Simulation summary

We ran r²SCAN on TiO2 in Pbcn and found that its computed band gap is 2.5 eV. Experimentally, TiO2 (phase not stated) has a band gap of 3.2 eV. We ran PBEsol+D3 on Cd4MgS4Se in R3m (+2.4% biaxial strain in the (11-20) plane) and found that its computed band gap is 0.8 eV. We ran DSH on triclinic Ag1 In1 S5 Zn3 in P1 and found that its computed band gap is 3.0 eV. When monoclinic B1 Bi1 O3 in P2₁/c is calculated with HSE, the computed band gap is 4.4 eV. When Al2TeS5 in P1 is calculated with r2SCAN+rVV10, the computed band gap is 1.6 eV. We ran MS2 on Ba3CaAg4Sn4 in C2 and found that its computed band gap is 0.0 eV. When perovskite GdScO₃ is calculated with HSE, the computed band gap is 6.2 eV. We ran r²SCAN on Pt9ZnSb2 in P4/mmm and found that its computed band gap is 0.0 eV. We ran HSEsol on triclinic Cl8 Rb2 Sn4 Te1 in P1̄ and found that its computed band gap is 2.8 eV. We ran r²SCAN on tetragonal Ge1 Li2 O1 Zr1 in P4/mmm and found that its computed band gap is 0.0 eV. When Li8Ag24Po5 in P-3 is calculated with r²SCAN, the computed band gap is 0.0 eV. We ran HSE on In2Ga3AsSb4 in R3m and found that its computed band gap is 0.2 eV. We ran r²SCAN on monoclinic In1 S4 Sb1 in P2/m and found that its computed band gap is 0.6 eV. When the (11-20) surface of RbAlSbH in R3m (13.1 Å film) is calculated with HSE, the computed band gap is 1.7 eV. We ran HSE on trigonal Na2 Ni1 O6 Se2 in P3̄ and found that its computed band gap is 5.1 eV. We ran HSE on Tl3BiNp2S6 in C2/m and found that its computed band gap is 1.4 eV. When tetragonal La2 O2 Sb2 Ti1 Zn1 in P4̄m2 is calculated with PBEsol+U, the computed band gap is 0.0 eV. We ran CAM-B3LYP on triclinic Nb2 S11 Tl4 in P1̄ (r2SCAN+rVV10 optimized structure) and found that its computed band gap is 4.5 eV. When rhombohedral Br8 Np1 Rb1 Zn2 in R3̄ is calculated with HSE, the computed band gap is 3.8 eV. When orthorhombic Be2 N3 V1 in Cmc2₁ is calculated with an optimally tuned hybrid, the computed band gap is 2.9 eV. When tetragonal Br2 Cl1 Mg1 Tl1 in P4/mmm is calculated with HSE, the computed band gap is 4.4 eV. When trigonal ordered Cs₁.₅Rb₀.₅KSb in P3m1 is calculated with HSEsol, the computed band gap is 0.7 eV. When Ca4Al6O13 in I-43m is calculated with HSE, the computed band gap is 5.6 eV. When tetragonal ordered Ba₀.₂₅Ca₀.₇₅S in P4/mmm is calculated with CAM-B3LYP+SOC, the computed band gap is 6.0 eV. We ran DD-RSH-CAM with spin-orbit coupling on NaCl-type NaBr (r2SCAN+rVV10 optimized structure) and found that its computed band gap is 7.3 eV. In the lab, it shows a band gap of 7.7 eV (single crystal). We ran r2SCAN+rVV10 on AuTe2F in Cm and found that its computed band gap is 0.0 eV. We ran HSE on Be27TeS26 in F-43m and found that its computed band gap is 3.6 eV. We ran r2SCAN+rVV10 on Hf2Zr2NbS10 in P3m1 and found that its computed band gap is 0.0 eV. We ran HSE on rhombohedral Cd1 La1 P1 Se1 in R3̄m and found that its computed band gap is 1.5 eV. When rhombohedral Bi1 S2 Tl1 in R3̄m (1 GPa) is calculated with HSE, the computed band gap is 0.8 eV. In experiments on Bi1 S2 Tl1 (R-3m) at ambient pressure, the band gap is 0.4 eV. When tetragonal C1 Ca1 N1 Ni1 in P4/nmm is calculated with r²SCAN, the computed band gap is 0.0 eV. When monoclinic Al2 Co1 F9 in C2/m is calculated with r2SCAN+U, the computed band gap is 2.3 eV.